Computed values

formula & symmetry & functional & remark & result \\
\hline
Ti4Sr4O11 & Amm2, No. 38 & r²SCAN & - & energy above the convex hull 35 meV atom⁻¹; cohesive energy E_c 6.33 eV atom⁻¹; DOS at E_F 0.22 per eV per atom; bare linear specific-heat coefficient γ_b 10.1 mJ/(mol K²); calculated density 4.97 g/cm3 \\
InCu2Rb3F9 & C2/m, No. 12 & r2SCAN+U & - & energy above the convex hull 39 meV atom⁻¹; DOS at E_F 0.06 per eV per atom; bare linear specific-heat coefficient γ_b 2.0 mJ/(mol K²); calculated density 4.91 g/cm3 \\
RuLu2P & Amm2, No. 38 & PBEsol+DMFT & - & coefficient of the T-linear term in the electronic heat capacity 4.284 mJ/(mol K²) \\
SnBeP2 & I-42d, No. 122 & r²SCAN & - & S_vib at 50 K 7.2 J/(mol K); S_vib at 100 K 24.0 J/(mol K); S_vib at 200 K 59.6 J/(mol K); S_vib at 298 K 89.6 J/(mol K); S_vib at 600 K 151.6 J/(mol K); S_vib at 1000 K 200.8 J/(mol K) \\
Ni2MnMgC & P4/mmm, No. 123 & PBEsol+DMFT & not the ground state & coefficient of the T-linear term in the electronic heat capacity 43.885 mJ/(mol K²) \\
TiInNiS3 & P2_1/m, No. 11 & r²SCAN & - & energy above the convex hull 85 meV atom⁻¹; cohesive energy E_c 4.38 eV atom⁻¹; DOS at E_F 0.46 per eV per atom; bare linear specific-heat coefficient γ_b 6.54 mJ/(mol K²); calculated density 4.51 g/cm3 \\
VHfTa2C3 & P1, No. 1 & PBEsol+DMFT & - & coefficient of the T-linear term in the electronic heat capacity 8.323 mJ/(mol K²) \\
NbNiPt & C2/c & PBEsol+DMFT & - & coefficient of the T-linear term in the electronic heat capacity 6.369 mJ/(mol K²) \\
NiNbAs & Pnma, No. 62 & r²SCAN & - & energy above the convex hull 0.0 meV atom⁻¹; cohesive energy E_c 5.24 eV atom⁻¹; DOS at E_F 0.15 per eV per atom; bare linear specific-heat coefficient γ_b 1.08 mJ/(mol K²); calculated density 8.87 g/cm3 \\
Ni2CaSi2 & P4/nmm, No. 129 & r²SCAN & - & energy above the convex hull 20 meV atom⁻¹; cohesive energy E_c 4.78 eV atom⁻¹; DOS at E_F 0.49 per eV per atom; bare linear specific-heat coefficient γ_b 5.80 mJ/(mol K²); calculated density 4.75 g/cm3 \\
V4TaHf & F-43m, No. 216 & r²SCAN & - & energy above the convex hull 48 meV atom⁻¹; cohesive energy E_c 5.52 eV atom⁻¹; DOS at E_F 1.48 per eV per atom; bare linear specific-heat coefficient γ_b 20.94 mJ/(mol K²); calculated density 10.02 g/cm3; ΔE_f with SOC -0.029 eV atom⁻¹ \\
PtTiSi & P6_3mc, No. 186 & PET-OMAD-S (machine-learned potential) & - & frequency of the lowest Γ-point optical mode (negative values denote imaginary frequencies) 94.79 1/cm; α_V/3 (300 K) 5.845 ppm/K; Grüneisen γ(300 K) 1.127; C_p(300 K) 67.89 J/(mol K); standard entropy at 298.15 K 88.53 J/(mol K) \\